rock-salt LaAs in Fm-3m, (111) facet, terminated by half a layer of As, with La beneath / r2SCAN+rVV10 / γ_surf 1.67 J/m2
MgAlVO4 in Imma, (001) surface / r²SCAN / γ_surf 1.37 J/m2
Zn3BeNi4 in P4/mmm, (104) facet, NM calculation / r²SCAN / γ_surf 1.85 J/m2
PtRh3 in I4/mmm, (100) facet, film thickness 5.7 Å / PET-MAD-S 1.6 (machine-learned potential) / γ_surf 2.51 J/m2
HfZrPd2Au4 in P2/c, (11-1) surface / r²SCAN / γ_surf 1.48 J/m2
Mg2SbN3 in C2/m, (10-1) surface / r²SCAN / γ_surf 1.19 J/m2
V3WN4 in P-6m2, (11-21) surface / r²SCAN / γ_surf 3.00 J/m2
Al2SrS4 in Cccm, (023) facet, AlS-terminated, with S beneath / r²SCAN / γ_surf 0.61 J/m2
Sn2FeSbO8 in Cmmm, (130) facet / r2SCAN+U (remark: may be polar) / γ_surf 1.52 J/m2
Zn2InTaN4 in Pmn21, (010) surface, ending in Zn2N2 over InTaN / r²SCAN / γ_surf 0.94 J/m2
SrCa2O3 in P-3m1, (10-12) surface / r²SCAN / γ_surf 0.69 J/m2
Pt3CuO4 in Cmmm, (201) facet / r2SCAN+rVV10 / γ_surf 1.33 J/m2
SnPd15La16Sb32 in I-42m, (112) facet / r2SCAN+rVV10 / γ_surf 0.94 J/m2
Cu2SrO3 in Cmmm, (110) facet, terminated by half a layer of Sr, with O beneath / r²SCAN / γ_surf 1.28 J/m2
ScZr2Ni2 in P4/mbm, (100) surface, 14.5 Å film / GGA-PBEsol / γ_surf 1.86 J/m2
V3Zn2Ag2YO12 in I4_1/acd, (001) facet / r²SCAN / γ_surf 1.04 J/m2